DFT results

[r2SCAN] InGeTe3 (space group P-31m, No. 162): Fröhlich polaron binding energy E_p (hole) = 10 meV, electron Fröhlich polaron binding energy = 8 meV
[r2SCAN] scheelite-type BaMoO4: Fröhlich polaron binding energy E_p (hole) = 310 meV, electron Fröhlich polaron binding energy = 259 meV
[r2SCAN] InAl3Sb4 (space group P-43m, No. 215): Fröhlich polaron binding energy E_p (hole) = 5 meV, electron Fröhlich polaron binding energy = 4 meV